| compound | method | remark | result |
|---|---|---|---|
| P63mc gallium nitride (11-20) on top of P4/nmm tungsten trioxide (001) | r2SCAN+rVV10 | - | ideal work of separation 0.652 J/m2; minimum distance across the interface d_min 1.96 angstrom; interface dipole -0.269 eV |
| Pm-3m lanthanum aluminate (110) on top of C2/c vanadium tetrasulfide (010) | r2SCAN+rVV10 | - | ideal work of separation 0.36 J/m2; minimum distance across the interface d_min 2.73 angstrom; interface dipole 0.31 eV |
| Fm-3m rubidium bromide (100) on top of R-3c iridium trifluoride (10-14), coincidence cell 2 | r2SCAN+rVV10 | - | ideal work of separation 1.15 J/m2; minimum distance across the interface d_min 2.45 angstrom; interface dipole -3.48 eV |
| Pm-3m MgPd(110) on top of P4/mbm Nb3B2(100) | r2SCAN+rVV10 | - | ideal work of separation 2.84 J/m2; minimum distance across the interface d_min 2.17 angstrom; work function of the film minus that of the substrate 0.28 eV |
| C2/m alumina(100) on top of I-42d magnesium germanium arsenide (100) | r2SCAN+rVV10 | - | ideal work of separation 0.503 J/m2; minimum distance across the interface d_min 2.04 angstrom; interface dipole -0.654 eV |
| P63/mmc boron nitride (0001) on top of F-43m TiPtSn(110) | r2SCAN+rVV10 | - | ideal work of separation 0.38 J/m2; minimum distance across the interface d_min 2.75 angstrom; interface dipole -0.99 eV |
| F-43m GaP(110) on P-4m2 HgCdTe2(100) [zincblende (110)] | r2SCAN+rVV10 | - | ideal work of separation 0.637 J/m2; minimum distance across the interface d_min 2.42 angstrom; interface dipole 0.403 eV |
| Im-3m tungsten(110) on top of R-3m strontium cyanamide (01-12) | r2SCAN+rVV10 | this method failed a lab check: work of separation | ideal work of separation 1.00 J/m2 |
| P63/mmc gallium selenide (0001) on top of P63/mmc molybdenum disulfide (0001) | r2SCAN+rVV10 | - | ideal work of separation 0.26 J/m2; minimum distance across the interface d_min 3.52 angstrom; interface dipole -0.07 eV |
| Fm-3m terbium arsenide (100) on top of P213 cobalt monosilicide (100) | r2SCAN+rVV10 | - | ideal work of separation 1.63 J/m2; minimum distance across the interface d_min 2.38 angstrom; work function of the film minus that of the substrate -0.61 eV |
| Pbcn dimolybdenum carbide (101) on top of R-3m RbHoO2(0001) | r2SCAN+rVV10 | this method failed a lab check: work of separation | ideal work of separation 0.43 J/m2 |
| Fm-3m hafnium nitride (100) on top of P4/mmm TiAlN2(001) [rock salt (100)] | r2SCAN+rVV10 | - | ideal work of separation 1.61 J/m2; minimum distance across the interface d_min 2.18 angstrom; work function of the film minus that of the substrate 0.570 eV |
| Fm-3m Au(100) on Cmcm Sr3Sn2O7(100) | r2SCAN+rVV10 | this method failed a lab check: work of separation | ideal work of separation 0.839 J/m2 |
| R3m germanium telluride (11-20) on top of I4/mcm tribarium silicate (112) | r2SCAN+rVV10 | - | ideal work of separation 0.55 J/m2; minimum distance across the interface d_min 1.85 angstrom; interface dipole 2.30 eV |
| Im-3m tantalum(110) on top of I23 bismuth silicon oxide (110) | r2SCAN+rVV10 | this method failed a lab check: work of separation | ideal work of separation 3.62 J/m2 |
| Fm-3m tantalum carbide (100) on top of Pnma nickel monosilicide (111) | r2SCAN+rVV10 | - | ideal work of separation 2.49 J/m2; minimum distance across the interface d_min 1.89 angstrom; work function of the film minus that of the substrate -1.13 eV |
| P-4m2 InGaAs2(100) [zincblende (110)] on top of P21/c lanthanum oxyorthosilicate (10-1) | r2SCAN+rVV10 | - | ideal work of separation 0.836 J/m2; minimum distance across the interface d_min 2.14 angstrom; interface dipole 1.10 eV |
| cobalt monosilicide (001)–molybdenum(110) interface | r2SCAN+rVV10 | - | ideal work of separation 4.63 J/m2; work of adhesion (lesser of the work of separation and twice the metal surface energy) 4.63 J/m2; θc 68 deg; interfacial separation 2.03 angstrom |
| Pbcn ditungsten carbide (010) on top of P63/mmc BaAgP(0001) | r2SCAN+rVV10 | this method failed a lab check: work of separation | ideal work of separation 0.97 J/m2 |
| Fm-3m niobium nitride (100) on top of Fm-3m ThGe(100) | r2SCAN+rVV10 | - | ideal work of separation 1.81 J/m2; minimum distance across the interface d_min 2.44 angstrom; work function of the film minus that of the substrate -0.534 eV |
| R3m IGZO(11-20) on top of C2/c magnesium metagermanate (110) | r2SCAN+rVV10 | - | ideal work of separation 1.11 J/m2; minimum distance across the interface d_min 1.90 angstrom; interface dipole -0.18 eV |
| Pm-3m MgPd(110) on top of P63/mmc Ti2AlC(0001) | r2SCAN+rVV10 | - | ideal work of separation 3.38 J/m2; minimum distance across the interface d_min 2.52 angstrom; work function of the film minus that of the substrate -0.51 eV |
| tungsten trioxide (010)–Pt3Sn(111) interface | r2SCAN+rVV10 | this method failed a lab check: a work of adhesion's change between two substrates | ideal work of separation 0.50 J/m2; work of adhesion (lesser of the work of separation and twice the metal surface energy) 0.50 J/m2; θc 135 deg |
| Pm-3m nickel monoaluminide (110) on top of Pnma platinum silicide (101) | r2SCAN+rVV10 | - | ideal work of separation 3.13 J/m2; minimum distance across the interface d_min 2.36 angstrom; work function of the film minus that of the substrate -0.18 eV |
| P63mc lead iodide (0001) [4H polytype] on top of P-421m barium tritelluride (101) | r2SCAN+rVV10 | - | ideal work of separation 0.256 J/m2; minimum distance across the interface d_min 3.24 angstrom; interface dipole 0.496 eV |
| Pm-3m LiTl(111) on top of Fm-3m copper(111), coincidence cell 2 | r2SCAN+rVV10 | - | ideal work of separation 1.99 J/m2; minimum distance across the interface d_min 2.49 angstrom; work function of the film minus that of the substrate -1.77 eV |
| P42/nmc HfO2(001) on Pca21 ZrO2(100) | r2SCAN+rVV10 | - | ideal work of separation 3.54 J/m2; minimum distance across the interface d_min 2.14 angstrom; interface dipole 0.40 eV |
| Pnnm Pd2B(101) on top of R-3m antimony telluride (0001) | r2SCAN+rVV10 | this method failed a lab check: work of separation | ideal work of separation 0.953 J/m2 |
| Pnma strontium metavanadate (100) on top of Fd-3m carbon(110) | r2SCAN+rVV10 | - | ideal work of separation 0.586 J/m2; minimum distance across the interface d_min 1.38 angstrom; interface dipole 0.972 eV |
| F-43m copper(I) bromide (110) on top of F-43m beryllium telluride (110) | r2SCAN+rVV10 | - | work of separation W_sep 0.79 J/m2; closest atomic contact across the interface 2.31 angstrom; interface dipole -0.17 eV |
| F-43m AlSb(110) on Fm-3m PbS(100) | r2SCAN+rVV10 | - | ideal work of separation 0.69 J/m2; minimum distance across the interface d_min 2.32 angstrom |
| P-3m1 BaMg2P2(10-11) on P-3m1 MgAl2C2(10-11) | r2SCAN+rVV10 | - | ideal work of separation 0.823 J/m2; minimum distance across the interface d_min 2.22 angstrom; interface dipole -0.500 eV |